Computed values

| Compound | Space group | Method | Remark | Result |
|---|---|---|---|---|
| monoclinic Cu₂Au₅Zn₂ | C2/m | r2SCAN meta-GGA | - | E above hull 25 meV/atom; cohesive energy (E_coh) 3.21 eV atom⁻¹; DOS at E_F 0.28 per eV per atom; bare Sommerfeld coefficient 5.94 mJ/(mol K²); volumetric mass density 14.43 g/cm³; SOC-corrected formation energy -0.122 eV atom⁻¹ |
| orthorhombic DyIr₂B₂ | Fddd | r2SCAN meta-GGA | 4f levels left out | E above hull 0.0 meV/atom; DOS at E_F 0.41 per eV per atom; bare Sommerfeld coefficient 4.80 mJ/(mol K²); volumetric mass density 13.02 g/cm³; SOC-corrected formation energy -0.835 eV atom⁻¹ |
| tetragonal Hf₂Ni₂Zn | P4/mbm | r2SCAN meta-GGA | - | E above hull 20 meV/atom; cohesive energy (E_coh) 5.14 eV atom⁻¹; DOS at E_F 0.75 per eV per atom; bare Sommerfeld coefficient 8.85 mJ/(mol K²); volumetric mass density 11.48 g/cm³; SOC-corrected formation energy -0.451 eV atom⁻¹ |
| orthorhombic Mg₂RuGa₃ | Cmcm | r2SCAN meta-GGA | - | E above hull 0.0 meV/atom; cohesive energy (E_coh) 3.37 eV atom⁻¹; DOS at E_F 0.47 per eV per atom; bare Sommerfeld coefficient 6.66 mJ/(mol K²); volumetric mass density 6.08 g/cm³ |
| monoclinic Y₄FeBi | C2/c | r2SCAN meta-GGA | - | E above hull 91 meV/atom; cohesive energy (E_coh) 4.21 eV atom⁻¹; DOS at E_F 0.48 per eV per atom; bare Sommerfeld coefficient 6.78 mJ/(mol K²); volumetric mass density 6.07 g/cm³; SOC-corrected formation energy -0.291 eV atom⁻¹ |
| orthorhombic Y₄Ni₃Ge | Pmm2 | r2SCAN meta-GGA | - | E above hull 39 meV/atom; cohesive energy (E_coh) 4.82 eV atom⁻¹; DOS at E_F 0.72 per eV per atom; bare Sommerfeld coefficient 13.52 mJ/(mol K²); volumetric mass density 5.99 g/cm³ |
| La4SiSI2 | P2/m | r2SCAN+rVV10 | - | E above hull 3 meV/atom; cohesive energy (E_coh) 5.02 eV atom⁻¹; DOS at E_F 0.39 per eV per atom; bare Sommerfeld coefficient 7.36 mJ/(mol K²); volumetric mass density 5.77 g/cm³; SOC-corrected formation energy -1.547 eV atom⁻¹ |
| monoclinic La₆PSe₃S₂ | C2/m | r2SCAN+rVV10 | - | E above hull 2 meV/atom; cohesive energy (E_coh) 5.89 eV atom⁻¹; DOS at E_F 0.48 per eV per atom; bare Sommerfeld coefficient 13.7 mJ/(mol K²); volumetric mass density 5.96 g/cm³ |
| orthorhombic TaVMo₆ | Cmmm | r2SCAN meta-GGA | - | E above hull 22 meV/atom; cohesive energy (E_coh) 5.90 eV atom⁻¹; DOS at E_F 0.44 per eV per atom; bare Sommerfeld coefficient 8.32 mJ/(mol K²); volumetric mass density 10.76 g/cm³; SOC-corrected formation energy -0.105 eV atom⁻¹ |
| Ca2IrGa7 | P-4m2 | r2SCAN meta-GGA | - | E above hull 94 meV/atom; cohesive energy (E_coh) 3.58 eV atom⁻¹; DOS at E_F 0.35 per eV per atom; bare Sommerfeld coefficient 8.3 mJ/(mol K²); volumetric mass density 6.69 g/cm³; SOC-corrected formation energy -0.457 eV atom⁻¹ |
| orthorhombic Ca₂Cu₃Ga₄ | Fmmm | r2SCAN meta-GGA | - | E above hull 124 meV/atom; cohesive energy (E_coh) 3.30 eV atom⁻¹; DOS at E_F 0.44 per eV per atom; bare Sommerfeld coefficient 9.27 mJ/(mol K²); volumetric mass density 5.68 g/cm³ |
| orthorhombic LiO₂ (lithium superoxide) | Immm | r2SCAN meta-GGA | - | E above hull 121 meV/atom; cohesive energy (E_coh) 3.33 eV atom⁻¹; DOS at E_F 0.33 per eV per atom; bare Sommerfeld coefficient 2.34 mJ/(mol K²); volumetric mass density 2.39 g/cm³ |
| orthorhombic Tb₃Co₂Ge₃ | Cmcm | r2SCAN meta-GGA | - | E above hull 13 meV/atom; DOS at E_F 0.32 per eV per atom; bare Sommerfeld coefficient 6.08 mJ/(mol K²); volumetric mass density 8.79 g/cm³; μ_net without 4f moments 0.00 μB per formula unit |
| tetragonal La₅Mg₂Sn | I4/mmm | r2SCAN meta-GGA | - | E above hull 90 meV/atom; cohesive energy (E_coh) 3.55 eV atom⁻¹; DOS at E_F 1.02 per eV per atom; bare Sommerfeld coefficient 19.28 mJ/(mol K²); volumetric mass density 5.53 g/cm³; SOC-corrected formation energy -0.255 eV atom⁻¹ |
| Mg2Pt2In | Immm | r2SCAN meta-GGA | - | E above hull 46 meV/atom; cohesive energy (E_coh) 4.17 eV atom⁻¹; DOS at E_F 0.28 per eV per atom; bare Sommerfeld coefficient 3.35 mJ/(mol K²); volumetric mass density 9.97 g/cm³; SOC-corrected formation energy -0.707 eV atom⁻¹ |
| tetragonal Mg₄Pd₁₅Te | P4/mmm | r2SCAN meta-GGA | - | E above hull 35 meV/atom; cohesive energy (E_coh) 3.94 eV atom⁻¹; DOS at E_F 0.82 per eV per atom; bare Sommerfeld coefficient 38.6 mJ/(mol K²); volumetric mass density 9.77 g/cm³; SOC-corrected formation energy -0.409 eV atom⁻¹ |